Calculated properties

Q: What does r2SCAN+rVV10 give for K$_{5}$NaCl$_{6}$ (potassium sodium chloride) (C2/m)?
A: The calculated band-gap energy is 5.76 eV.

Task: estimate the DFT-r2SCAN result for Zr2Cd (I4/mmm).
Answer: Zr 4d PDOS per atom integrated over occupied states 3.2, occupied Zr 4d band centre relative to E$_{F}$ -1.37 eV, Cd 4d PDOS per atom integrated over occupied states 9.9 and occupied Cd 4d band centre relative to E$_{F}$ -8.92 eV